Computed values

1. MgP2O6 [#15], F_O, Wyckoff site 8f, x = 0.03, y = 0.38, z = 0.4, optimal growth conditions for forming this defect: r2SCAN with HSE06 band edges E_f(q = +1, E_F = E_VBM) -2.78 eV, E_f(q = 0, E_F = E_VBM) 2.42 eV, E_f(q = -1, E_F = E_VBM) 7.11 eV
2. Y3ScO6 [#148], V_O, Wyckoff site 18f, x = 0.03, y = 0.21, z = 0.4, optimal growth conditions for forming this defect: r2SCAN with HSE06 band edges (remark: further charges may be stable) E_f(q = +2, E_F = E_VBM) -6.87 eV, E_f(q = +1, E_F = E_VBM) -3.73 eV, E_f(q = 0, E_F = E_VBM) 0.51 eV, E_f(q = -1, E_F = E_VBM) 6.16 eV, E_f(q = -2, E_F = E_VBM) 12.18 eV
3. La4Zr3O12 [P1], Ni on Zr's site, site 1a at 0.84 0.7 0.46, in the growth that favours it most: r2SCAN with HSE06 band edges E_f(q = -3, E_F = E_VBM) 10.16 eV, E_f(q = -4, E_F = E_VBM) 14.96 eV
4. double perovskite Sr2YSbO6, V_Sb, optimal growth conditions for forming the defect: r2SCAN with HSE06 band edges (remark: further charges may be stable) E_f(q = +3, E_F = E_VBM) 3.34 eV, E_f(q = +2, E_F = E_VBM) 4.28 eV, E_f(q = +1, E_F = E_VBM) 6.03 eV, E_f(q = 0, E_F = E_VBM) 7.95 eV, E_f(q = -1, E_F = E_VBM) 9.87 eV, E_f(q = -2, E_F = E_VBM) 12.66 eV
5. Li2SrGeS4 [I-42m], S vacancy, in the growth that favours it most: r2SCAN with HSE06 band edges (remark: further charges may be stable) E_f(q = +2, E_F = E_VBM) -0.62 eV, E_f(q = +1, E_F = E_VBM) 0.28 eV, E_f(q = 0, E_F = E_VBM) 1.40 eV
6. CdZnSe2 [#122], In_Cd, optimal growth conditions for forming the defect: r2SCAN+rVV10 with HSE06 band edges E_f(q = +1, E_F = E_VBM) -1.16 eV, E_f(q = 0, E_F = E_VBM) 0.72 eV
7. Ba4Ta2O9 [P63/m], interstitial H, in the growth that favours it most: r2SCAN with HSE06 band edges E_f(q = +1, E_F = E_VBM) -1.85 eV, E_f(q = -1, E_F = E_VBM) 5.02 eV
8. Cs3AsS4 [#62], Cs_i, optimal growth conditions for forming the defect: r2SCAN+rVV10 with HSE06 band edges (remark: further charges may be stable) E_f(q = +1, E_F = E_VBM) -1.00 eV